First-principles data

hexagonal Na3Ge (space group No. 194) | DFT (PBE) | unit-cell volume (8 atoms) 223.2 Å³ | volume per atom 27.90 Å³
orthorhombic dicobalt silicide | vdW-DF2 | unit-cell volume 136.8 Å³ | number of atoms in the cell 12
rhombohedral Ba2CoGa (space group No. 160) | DFT-LDA | unit-cell volume (hexagonal axes) 375.8 Å³ | number of formula units Z 3 | volume per atom 31.32 Å³
beta-Cr2N (space group P-31m) | DFT (PBEsol) | unit-cell volume (Z = 3) 84.06 Å³
rhombohedral Sb2Te2S (space group No. 166) | HSE06+D3 | unit-cell volume (hexagonal axes, Z = 3) 413.2 Å³
cubic Zn3WN4 (space group No. 215) | DFT (r2SCAN) | unit-cell volume 96.88 Å³ | number of atoms in the cell 8
monoclinic Sc2InGaO6 (space group No. 8) | DFT (PBE) | unit-cell volume 243.5 Å³ | number of formula units Z 2
scheelite-type sodium bismuth tungstate (space group No. 82) | hybrid DFT (HSE06) | unit-cell volume (24 atoms) 320.9 Å³ | volume per atom 13.37 Å³
trigonal Cs2LaCuBr6 (space group No. 164) | r2SCAN+rVV10 | unit-cell volume (10 atoms) 343.5 Å³
BTeS (space group P-1) | PET-MAD-S 1.6+D3(BJ) (machine-learned potential) | unit-cell volume 159.2 Å³ | number of atoms in the cell 6 | volume per atom 26.53 Å³
monoclinic Pb2OF5 (space group No. 12) | DFT (PBE) | unit-cell volume 538.4 Å³ | number of atoms in the cell 32 | volume per atom 16.83 Å³
tetragonal LaPdGa2Al4 (space group No. 123) | rMS-RPBEl | unit-cell volume (Z = 1) 152.8 Å³ | volume per atom 19.10 Å³
hexagonal VNb3N4 (space group No. 187) | DFT (r2SCAN) | unit-cell volume (Z = 1) 82.53 Å³ | volume per atom 10.32 Å³
orthorhombic BaSrMg4In2Ga2 (space group No. 38) | MS0 | unit-cell volume 537.0 Å³ | number of formula units Z 2 | volume per atom 26.85 Å³
tetragonal NaN3 (sodium azide) (space group No. 140) | PET-MAD-S 1.6 (machine-learned potential) | unit-cell volume (Z = 4) 200.1 Å³ | volume per atom 12.50 Å³
orthorhombic La2InO (space group No. 63) | DFT (r2SCAN) | unit-cell volume (16 atoms) 386.1 Å³
monoclinic NbAg2Au8 (space group No. 12) | DFT (r2SCAN) | unit-cell volume 383.2 Å³ | number of formula units Z 2
YTa2Ru3 (space group P4/mmm) | DFT (r2SCAN) | unit-cell volume (6 atoms) 103.4 Å³
B2 RuZr (space group No. 221) | DFT (PBE) | unit-cell volume (2 atoms) 34.98 Å³
orthorhombic TiF4 (titanium tetrafluoride) (space group No. 43) | DFT (PBEsol) | unit-cell volume 522.7 Å³ | number of atoms in the cell 40 | volume per atom 13.07 Å³
rhombohedral Ge5C3 (space group No. 160) | hybrid DFT (HSE06) | unit-cell volume (hexagonal axes) 370.1 Å³ | number of formula units Z 3
TaNbMoC2 (space group R3m) | DFT (PBEsol) | unit-cell volume (hexagonal axes, Z = 3) 182.4 Å³ | volume per atom 12.16 Å³
tetragonal TmNi2B2C (thulium nickel borocarbide) (space group No. 139) | DFT (r2SCAN) | unit-cell volume 125.9 Å³ | number of formula units Z 2
w-BN (space group P63mc) | PET-OMat-S (machine-learned potential) | unit-cell volume 23.86 Å³ | number of formula units Z 2
tetragonal Ho2MgSi2 (space group No. 127) | DFT (PBE) | unit-cell volume 213.6 Å³ | number of formula units Z 2
cubic Sn3PbSe4 (space group No. 221) | PET-OMAD-S (machine-learned potential) | unit-cell volume (Z = 1) 214.8 Å³
tetragonal Y2Ti2O3S3 (space group No. 115) | DFT (PBEsol) | unit-cell volume 165.8 Å³ | number of atoms in the cell 10
rhombohedral Sr6P3N (space group No. 148) | DFT (r2SCAN) | unit-cell volume (hexagonal axes) 1903 Å³ | number of atoms in the cell 60 | volume per atom 31.71 Å³
tetragonal Ag2CuBr4 (space group No. 121) | r2SCAN+rVV10 | unit-cell volume 368.2 Å³ | number of formula units Z 2
tetragonal BaAgGaSn2 (space group No. 107) | PET-OMat-S (machine-learned potential) | unit-cell volume (10 atoms) 273.6 Å³
Cu3Au-type Pt3Zn | DFT (PBEsol) | unit-cell volume 58.20 Å³ | number of atoms in the cell 4
ScSb3Te6 (space group R-3m) | r2SCAN+rVV10 | unit-cell volume (hexagonal axes, 60 atoms) 1943 Å³ | volume per atom 32.38 Å³